crystal	space group	method	remark	lattice thermal conductivity along the a axis at 300 K from the Boltzmann transport equation with r2SCAN+U [W/m-K]	b-axis lattice thermal conductivity κ_l at T = 300 K from Boltzmann transport theory at the r²SCAN+U level [W/m-K]	c-axis lattice thermal conductivity at 300 K from the Boltzmann transport equation with r2SCAN+U [W/m-K]	lattice thermal conductivity along the most conductive direction at 300 K (BTE, r2SCAN+U) [W/m-K]	average κ_L at 300 K without isotope scattering (r2SCAN+U, phonon BTE) [W/m-K]
Fe2O(PO4)	C2/c	r2SCAN+U	without scattering by spins	4.88	4.57	3.92	4.90	4.29
CaNi(CO3)2	R-3	r2SCAN+U	without scattering by spins	7.35	7.35	6.05	7.35	6.96
MnFeO3	Ibca	r2SCAN+U	without scattering by spins	8.99	7.94	8.70	8.99	8.55